{"formula": "zircon (ZrSiO4)", "xc": "r2SCAN, quasi-harmonic to first order, at constant pressure, with the electrons' part, if any", "r2SCAN isobaric heat capacity at 300 K [J/(mol K)]": 100.2, "experiment": "heat capacity = 101 J/(mol K) (zircon, 294 to 324 K, mean over range)"}
{"formula": "cubic Fe7 Ga1", "sg": "No. 229", "xc": "r2SCAN, quasi-harmonic to first order, at constant pressure, with the electrons' part, if any", "r2SCAN isobaric heat capacity at 300 K [J/(mol K)]": 188.0}
{"formula": "rhombohedral B2 O6 Rh1 Y1", "sg": "No. 155", "xc": "r2SCAN, quasi-harmonic to first order, at constant pressure, with the electrons' part, if any", "r2SCAN isobaric heat capacity at 300 K [J/(mol K)]": 156}
{"formula": "NaNbO2", "sg": "P63/mmc", "xc": "r2SCAN+rVV10, quasi-harmonic to first order, at constant pressure, with the electrons' part, if any", "r2SCAN isobaric heat capacity at 300 K [J/(mol K)]": 77.6}
{"formula": "GaSbO4", "sg": "I41md", "xc": "r2SCAN, quasi-harmonic to first order, at constant pressure, with the electrons' part, if any", "r2SCAN isobaric heat capacity at 300 K [J/(mol K)]": 108.6}
{"formula": "CaSeO4", "sg": "I41/a", "xc": "r2SCAN+rVV10, quasi-harmonic to first order, at constant pressure, with the electrons' part, if any", "r2SCAN isobaric heat capacity at 300 K [J/(mol K)]": 111.0}
{"formula": "α-ZrSi", "sg": "No. 62", "xc": "r2SCAN, quasi-harmonic to first order, at constant pressure, with the electrons' part, if any", "r2SCAN isobaric heat capacity at 300 K [J/(mol K)]": 44.6}
{"formula": "rhombohedral Gd3 O6 Y1", "sg": "No. 148", "xc": "r2SCAN, quasi-harmonic to first order, at constant pressure, with the electrons' part, if any", "r2SCAN isobaric heat capacity at 300 K [J/(mol K)]": 209}